DFT results

orthorhombic RaAl₄O₇ [Pnma] by DFT (r2SCAN) -> volume 13.7 Å³/atom
monoclinic CaCeFeN₃ [P2₁/m] by DFT (r2SCAN) -> net moment 0.00 μB/atom
orthorhombic Al₄As₂O₉ [Pbam] by DFT (r2SCAN) -> vibrational free energy (50 K) 84 meV/atom, vibrational free energy (100 K) 84 meV/atom, vibrational free energy (200 K) 78 meV/atom, vibrational free energy (298 K) 67 meV/atom, vibrational free energy (600 K) -1 meV/atom, vibrational free energy (1000 K) -143 meV/atom
CrB-type ThRu by DFT (r2SCAN) -> net moment 0.00 μB/atom
orthorhombic TaCoSe₅ [Cmcm], +2.25% uniaxial strain along [100], other dimensions held by rev-vdW-DF2 -> density of states within about 0.4 eV of the Fermi level 0.726 states/eV per atom
TaPt₃/AlN(0001̄) by r²SCAN with HSE06 band edges (remark: this method failed its lab check) -> electron barrier 2.53 eV, hole barrier 3.08 eV
C-type Dy₂O₃, free carriers (electrons) by hybrid DFT (HSE06) -> Seebeck coefficient at 600 K (doping 1e+18 per cm³) -488 μV/K, Seebeck coefficient at 600 K (doping 1e+19 per cm³) -293 μV/K, Seebeck coefficient at 600 K (doping 1e+20 per cm³) -121 μV/K
rhombohedral Y₈BSe₃S₄ [R3̄m] by DFT (r2SCAN) -> band centre from the Fermi level (filled shells, S 3p) -5.21 eV